{"formula": "BaLaPd2", "sg": "P4/mmm", "xc": "PBEsol+SOC", "remark": "doubtful: it includes the strain energy of another functional's geometry", "ΔH_f [eV atom⁻¹]": -0.6}
{"formula": "Ir2PtNi", "sg": "I-4m2", "xc": "vdW-DF2", "remark": "doubtful: it includes the strain energy of another functional's geometry", "ΔH_f [eV atom⁻¹]": 0.2}
{"formula": "Fe4Ir", "sg": "I4/m", "xc": "PET-OMat-S (machine-learned potential)", "ΔH_f [eV atom⁻¹]": 0.0}
{"formula": "Zn2TiTe4", "sg": "Pnnm", "case": "no spin", "xc": "r2SCAN+rVV10", "ΔH_f [eV atom⁻¹]": -0.6}